Calculated properties

We ran r2SCAN meta-GGA on NiRhSn2 (No. 26) and found that its permittivity at 633 nm (ε1) is -0.91 and its permittivity at 633 nm (ε2) is 18.
We ran r2SCAN meta-GGA on Zr2GeAs (R-3m) and found that its permittivity at 633 nm (ε1) is 13 and its permittivity at 633 nm (ε2) is 17.